1. Y5In2Bi (I4/mcm): r2SCAN meta-GGA energy above the ground-state hull 38 meV per atom, cohesive energy 4.10 eV/atom, density of states at the Fermi level 0.69 per eV per atom, band value of the electronic specific heat coefficient 13.04 mJ/(mol K²), crystal density 6.28 g/cm³, ΔE_f with SOC -0.630 eV/atom
2. Rh₈Ni₃ (C2/m, No. 12): r2SCAN meta-GGA energy above the ground-state hull 40 meV per atom, cohesive energy 5.19 eV/atom, density of states at the Fermi level 1.23 per eV per atom, band value of the electronic specific heat coefficient 32.0 mJ/(mol K²), crystal density 11.56 g/cm³
3. Sr2NiIrAl4 (Amm2): r2SCAN meta-GGA energy above the ground-state hull 20 meV per atom, cohesive energy 4.30 eV/atom, density of states at the Fermi level 0.48 per eV per atom, band value of the electronic specific heat coefficient 9.04 mJ/(mol K²), crystal density 5.15 g/cm³, ΔE_f with SOC -0.574 eV/atom
4. Sc2Pd (P-62m): r2SCAN meta-GGA energy above the ground-state hull 66 meV per atom, cohesive energy 4.65 eV/atom, density of states at the Fermi level 1.19 per eV per atom, band value of the electronic specific heat coefficient 8.46 mJ/(mol K²), crystal density 5.25 g/cm³
5. ZnIrFe₁₄ (Cmmm, No. 65): r2SCAN meta-GGA energy above the ground-state hull 13 meV per atom, cohesive energy 4.66 eV/atom, density of states at the Fermi level 0.48 per eV per atom, band value of the electronic specific heat coefficient 18.1 mJ/(mol K²), crystal density 8.93 g/cm³, ΔE_f with SOC -0.043 eV/atom
6. Yb₄As₄O₁₁ (P1, No. 1): r2SCAN meta-GGA energy above the ground-state hull 201 meV per atom, cohesive energy 4.90 eV/atom, density of states at the Fermi level 0.65 per eV per atom, band value of the electronic specific heat coefficient 28.9 mJ/(mol K²), crystal density 7.15 g/cm³, ΔE_f with SOC -2.241 eV/atom
7. PtRh₅Fe₆ (P2/m, No. 10): r2SCAN meta-GGA energy above the ground-state hull 31 meV per atom, cohesive energy 5.29 eV/atom, density of states at the Fermi level 0.72 per eV per atom, band value of the electronic specific heat coefficient 20.5 mJ/(mol K²), crystal density 10.68 g/cm³, ΔE_f with SOC -0.217 eV/atom
8. Al₈Mn₄Tm (I4/mmm, No. 139): r2SCAN meta-GGA energy above the ground-state hull 0.0 meV per atom, density of states at the Fermi level 0.28 per eV per atom, band value of the electronic specific heat coefficient 8.6 mJ/(mol K²), crystal density 5.05 g/cm³, net moment of the non-4f electrons 0.00 μB per formula unit
9. Ni₁₃V₂ (P1̄, No. 2): r2SCAN meta-GGA energy above the ground-state hull 26 meV per atom, cohesive energy 4.75 eV/atom, density of states at the Fermi level 0.99 per eV per atom, band value of the electronic specific heat coefficient 35.1 mJ/(mol K²), crystal density 8.96 g/cm³
10. Ta6WRh (Pm-3): r2SCAN meta-GGA energy above the ground-state hull 26 meV per atom, cohesive energy 7.83 eV/atom, density of states at the Fermi level 0.75 per eV per atom, band value of the electronic specific heat coefficient 14.08 mJ/(mol K²), crystal density 16.43 g/cm³, ΔE_f with SOC -0.190 eV/atom
11. Ga₉Pd₂Lu₃ (Immm, No. 71): r2SCAN meta-GGA energy above the ground-state hull 0.0 meV per atom, cohesive energy 3.98 eV/atom, density of states at the Fermi level 0.16 per eV per atom, band value of the electronic specific heat coefficient 5.5 mJ/(mol K²), crystal density 9.33 g/cm³
12. Al₄Pt₃Ni (R3, No. 146): r2SCAN meta-GGA energy above the ground-state hull 12 meV per atom, cohesive energy 5.50 eV/atom, density of states at the Fermi level 0.17 per eV per atom, band value of the electronic specific heat coefficient 3.20 mJ/(mol K²), crystal density 11.17 g/cm³, ΔE_f with SOC -0.969 eV/atom
13. Al₂Zn₄Ca₃ (C2/m, No. 12): r2SCAN meta-GGA energy above the ground-state hull 21 meV per atom, cohesive energy 2.46 eV/atom, density of states at the Fermi level 0.43 per eV per atom, band value of the electronic specific heat coefficient 9.09 mJ/(mol K²), crystal density 3.70 g/cm³
14. ZnAg₃Y₂ (Fmmm, No. 69): r2SCAN meta-GGA energy above the ground-state hull 49 meV per atom, cohesive energy 3.35 eV/atom, density of states at the Fermi level 0.71 per eV per atom, band value of the electronic specific heat coefficient 10.02 mJ/(mol K²), crystal density 7.32 g/cm³
15. La₁₀Si₈O₃ (P6/mmm, No. 191): r2SCAN meta-GGA energy above the ground-state hull 8 meV per atom, cohesive energy 5.54 eV/atom, density of states at the Fermi level 0.50 per eV per atom, band value of the electronic specific heat coefficient 24.6 mJ/(mol K²), crystal density 5.65 g/cm³
16. Fe₃Cr₄Sc₂C₃ (C2/c, No. 15): r2SCAN meta-GGA energy above the ground-state hull 109 meV per atom, cohesive energy 5.05 eV/atom, density of states at the Fermi level 0.63 per eV per atom, band value of the electronic specific heat coefficient 17.9 mJ/(mol K²), crystal density 5.92 g/cm³
17. Ca4ZrPd5 (P4/mmm): r2SCAN meta-GGA energy above the ground-state hull 16 meV per atom, cohesive energy 4.12 eV/atom, density of states at the Fermi level 0.41 per eV per atom, band value of the electronic specific heat coefficient 9.7 mJ/(mol K²), crystal density 6.18 g/cm³
18. Zn₆Ag₅Mg (Immm, No. 71): r2SCAN meta-GGA energy above the ground-state hull 42 meV per atom, cohesive energy 2.11 eV/atom, density of states at the Fermi level 0.24 per eV per atom, band value of the electronic specific heat coefficient 6.7 mJ/(mol K²), crystal density 8.42 g/cm³
19. Pt₂ZrMgSr (I4̄m2, No. 119): r2SCAN meta-GGA energy above the ground-state hull 87 meV per atom, cohesive energy 4.99 eV/atom, density of states at the Fermi level 0.75 per eV per atom, band value of the electronic specific heat coefficient 8.80 mJ/(mol K²), crystal density 8.68 g/cm³, ΔE_f with SOC -0.861 eV/atom
20. Au₂AgPdBa₆ (R3, No. 146): r2SCAN meta-GGA energy above the ground-state hull 35 meV per atom, cohesive energy 3.09 eV/atom, density of states at the Fermi level 0.65 per eV per atom, band value of the electronic specific heat coefficient 15.3 mJ/(mol K²), crystal density 5.43 g/cm³, ΔE_f with SOC -0.478 eV/atom
21. PtPdNi₄ (C2/m, No. 12): r2SCAN meta-GGA energy above the ground-state hull 38 meV per atom, cohesive energy 4.76 eV/atom, density of states at the Fermi level 1.20 per eV per atom, band value of the electronic specific heat coefficient 16.98 mJ/(mol K²), crystal density 12.14 g/cm³, ΔE_f with SOC -0.025 eV/atom
22. CrBi₄S₇ (C2/m, No. 12): r2SCAN meta-GGA energy above the ground-state hull 55 meV per atom, cohesive energy 3.27 eV/atom, density of states at the Fermi level 0.03 per eV per atom, band value of the electronic specific heat coefficient 0.8 mJ/(mol K²), crystal density 6.27 g/cm³, ΔE_f with SOC -0.390 eV/atom
23. PbHgGdNa (F4̄3m, No. 216): r2SCAN meta-GGA energy above the ground-state hull 4 meV per atom, cohesive energy 2.56 eV/atom, density of states at the Fermi level 0.13 per eV per atom, band value of the electronic specific heat coefficient 1.20 mJ/(mol K²), crystal density 9.22 g/cm³, ΔE_f with SOC -0.495 eV/atom
24. PtMgY₄ (F4̄3m, No. 216): r2SCAN meta-GGA energy above the ground-state hull 0.0 meV per atom, cohesive energy 4.53 eV/atom, density of states at the Fermi level 0.96 per eV per atom, band value of the electronic specific heat coefficient 13.62 mJ/(mol K²), crystal density 5.73 g/cm³, ΔE_f with SOC -0.551 eV/atom
25. AgCaSr₃ (Cm, No. 8): r2SCAN meta-GGA energy above the ground-state hull 14 meV per atom, cohesive energy 2.18 eV/atom, density of states at the Fermi level 0.91 per eV per atom, band value of the electronic specific heat coefficient 10.75 mJ/(mol K²), crystal density 3.12 g/cm³
26. YAgAu (Cmcm): r2SCAN meta-GGA energy above the ground-state hull 0.0 meV per atom, cohesive energy 4.12 eV/atom, density of states at the Fermi level 0.36 per eV per atom, band value of the electronic specific heat coefficient 2.58 mJ/(mol K²), crystal density 10.36 g/cm³, ΔE_f with SOC -0.663 eV/atom
27. Ca2VPt4Ge3 (P-4m2): r2SCAN meta-GGA energy above the ground-state hull 45 meV per atom, cohesive energy 5.13 eV/atom, density of states at the Fermi level 0.48 per eV per atom, band value of the electronic specific heat coefficient 11.4 mJ/(mol K²), crystal density 10.2 g/cm³, ΔE_f with SOC -0.793 eV/atom
28. Ir₂RhY₃ (P4/mmm, No. 123): r2SCAN meta-GGA energy above the ground-state hull 11 meV per atom, cohesive energy 6.21 eV/atom, density of states at the Fermi level 0.30 per eV per atom, band value of the electronic specific heat coefficient 4.26 mJ/(mol K²), crystal density 10.46 g/cm³, ΔE_f with SOC -0.852 eV/atom
29. AuCsSb₂ (C2/m, No. 12): r2SCAN+rVV10 energy above the ground-state hull 26 meV per atom, cohesive energy 2.92 eV/atom, density of states at the Fermi level 0.03 per eV per atom, band value of the electronic specific heat coefficient 0.32 mJ/(mol K²), crystal density 6.51 g/cm³, ΔE_f with SOC -0.365 eV/atom
30. GaAg₅La₆ (Immm, No. 71): r2SCAN meta-GGA energy above the ground-state hull 16 meV per atom, cohesive energy 3.72 eV/atom, density of states at the Fermi level 0.90 per eV per atom, band value of the electronic specific heat coefficient 25.3 mJ/(mol K²), crystal density 7.22 g/cm³
31. Sn₂In₃Rh₆B₂ (P6̄2m, No. 189): r2SCAN meta-GGA energy above the ground-state hull 11 meV per atom, cohesive energy 4.99 eV/atom, density of states at the Fermi level 0.28 per eV per atom, band value of the electronic specific heat coefficient 8.6 mJ/(mol K²), crystal density 9.66 g/cm³, ΔE_f with SOC -0.473 eV/atom
32. Sr2Au3GaSn4 (P-4m2): r2SCAN meta-GGA energy above the ground-state hull 7 meV per atom, cohesive energy 3.52 eV/atom, density of states at the Fermi level 0.32 per eV per atom, band value of the electronic specific heat coefficient 7.5 mJ/(mol K²), crystal density 8.67 g/cm³, ΔE_f with SOC -0.555 eV/atom